DFT results

At the DFT-r2SCAN level, the (10$\bar{1}$0) surface plane of Zn$_{3}$Zr in P6$_{3}$/mmc, no. 194 (slab: large) shows an adsorption energy E$_{ads}$ of H at the r2SCAN level of -0.40 eV.

According to DFT-r2SCAN, the (010) surface plane of NiGd in Cmcm, no. 63 has an adsorption energy E$_{ads}$ of H at the r2SCAN level of -0.79 eV, an adsorption energy E$_{ads}$ of S at the r2SCAN level of -3.442 eV and an E$_{ads}$(H) − E$_{ads}$(S) (r2SCAN) of 2.65 eV.

According to DFT-r2SCAN, the (210) surface plane of AlHf in Pnma, no. 62 has an adsorption energy E$_{ads}$ of H at the r2SCAN level of -0.95 eV.

According to DFT-r2SCAN, the (210) surface of TiPtSi in Pnma has an adsorption energy E$_{ads}$ of H at the r2SCAN level of -0.54 eV, an adsorption energy E$_{ads}$ of N at the r2SCAN level of -1.91 eV and an E$_{ads}$(H) − E$_{ads}$(N) (r2SCAN) of 1.366 eV.